With HSEsol, we obtain for Mg4AgP3 [Imm2] a magnetic moment of 0.00 μB/formula unit.
With B3LYP, we obtain for hexagonal Pd2Ge a magnetic moment of 0.00 μB/formula unit.
With HSE, we obtain for NbMnPt4Al2 [P4/mmm] (remark: not the ground state) a magnetic moment of 1.11 μB/formula unit.
With PBE0, we obtain for Dy2O3 [P-3m1] (remark: 4f moments left out) a magnetic moment of 0.00 μB/formula unit.
Calculations on rocksalt iron(II) oxide with revTPSS (remark: in its own antiferromagnetic order) yield a magnetic moment of 0.00 μB/formula unit.
Calculations on the cesium platinum sulfide Cs4Pt3S5 [R-3c, #167] with r²SCAN yield a magnetic moment of 0.00 μB/formula unit.
Calculations on the Sc-Ir-Ga compound ScIr2Ga [I4/mmm, #139] with GGA-PBE yield a magnetic moment of 0.00 μB/formula unit.
With r²SCAN, we obtain for V6TaBiSr4O22 [P1, #1] (remark: the magnetic order is undecided) a magnetic moment of 2.00 μB/formula unit.
Calculations on LiBa3RuMoO9 [P-3m1] with r2SCAN+U+rVV10 yield a magnetic moment of 0.00 μB/formula unit.
With r2SCAN+rVV10, we obtain for the manganese indium chloride Mn3In2Cl8 [P63/mmc, #194] a magnetic moment of 0.00 μB/formula unit.
Calculations on K2Fe(AsO4)2 [P-3] with r2SCAN+U yield a magnetic moment of 0.00 μB/formula unit.
With r2SCAN+rVV10, we obtain for the ruthenium silver arsenide Ru2Ag3As5 [Cmc21, #36] a magnetic moment of 0.00 μB/formula unit.
Calculations on calcium pyroarsenate [C2, #5] with r2SCAN+rVV10 yield a magnetic moment of 0.00 μB/formula unit.
Calculations on the potassium silver selenide KAgSe [I4/mmm, #139] with GGA-PBE yield a magnetic moment of 0.00 μB/formula unit.
Calculations on BaZnC2O6 [R-3, #148] with r2SCANh yield a magnetic moment of 0.00 μB/formula unit.
With GGA-PBEsol, we obtain for the cobalt nickel boride CoNi3B2 [Fmm2, #42] (remark: other calculations of this phase find no net moment) a magnetic moment of 0.69 μB/formula unit.
With GGA-PBE, we obtain for V2Sc2GeSi [P4mm, #99] (remark: another spin order may be lower) a magnetic moment of 0.89 μB/formula unit.
Calculations on the bismuth vanadium oxide Bi2VO5 [Cmc21, #36] with GGA-PBEsol yield a magnetic moment of 0.94 μB/formula unit.
Calculations on indium gallium zinc oxide [R3m, #160] with r2SCAN+rVV10 yield a magnetic moment of 0.00 μB/formula unit.
With r2SCAN+rVV10, we obtain for ilmenite-type TlSbO3 [R-3] a magnetic moment of 0.00 μB/formula unit.
Calculations on Ba2MgIrO6 [Fm-3m] with r²SCAN yield a magnetic moment of 0.00 μB/formula unit.
With WC, we obtain for the Y-Ti-Pd-Cu compound YTiPdCu [F-43m, #216] (remark: another spin order may be lower) a magnetic moment of 0.90 μB/formula unit.
With optB88-vdW+U, we obtain for NdOI [P4/nmm, #129] (remark: other calculations of this phase find no net moment) a magnetic moment of 3.0 μB/formula unit.
Calculations on Mn5B2Ge [I4/mcm] with r²SCAN yield a magnetic moment of 10.68 μB/formula unit.
With r2SCAN+rVV10, we obtain for scandium oxide [R-3c, #167] a magnetic moment of 0.00 μB/formula unit.
Calculations on the mercury indium uranium chloride HgInUCl6 [P-31c, #163] with r2SCAN+rVV10 yield a magnetic moment of 0.00 μB/formula unit.
Calculations on the uranium ruthenium boride URuB4 [Cmmm, #65] with r²SCAN yield a magnetic moment of 0.00 μB/formula unit.
With r2SCAN+U, we obtain for the indium vanadium oxide InV3O8 [P1, #1] a magnetic moment of 2.00 μB/formula unit.
With PBEsol+SOC, we obtain for trivanadium tetrasulfide [C2/m, #12] (remark: not the ground state) a magnetic moment of 1.78 μB/formula unit.
With PBE+U, we obtain for Sb2Fe4O9 [Cc, #9] (remark: another spin order may be lower) a magnetic moment of 16.00 μB/formula unit.
Calculations on the manganese iron oxide MnFeO3 [R3, #146] with GGA-PBEsol yield a magnetic moment of 3.38 μB/formula unit.
With r²SCAN, we obtain for molybdenum mononitride [P63/mmc, #194] a magnetic moment of 0.00 μB/formula unit.